Compound & Symmetry & Case & Method & Result \\
\hline
FeMn$_3$B$_4$ & Pm & - & PBEsol+DMFT & γ 81.12 mJ/(mol K²) \\
Ni8CuAu3 & P-6m2 & at 6 GPa & PBEsol+DMFT & γ 126.2 mJ/(mol K²) \\
Pd$_3$Ti$_2$Zr & P4/mmm & - & r²SCAN & energy above the convex hull 84 meV/atom; crystal binding energy relative to isolated atoms 5.10 eV atom⁻¹; electronic DOS g(E$_F$) 0.83 per eV per atom; γ$_{band}$ 11.70 mJ/(mol K²); mass density 8.59 g cm⁻³ \\
ZnCu$_6$Mn & C2/m & - & r²SCAN & energy above the convex hull 9 meV/atom; crystal binding energy relative to isolated atoms 3.56 eV atom⁻¹; electronic DOS g(E$_F$) 0.28 per eV per atom; γ$_{band}$ 5.20 mJ/(mol K²); mass density 8.62 g cm⁻³ \\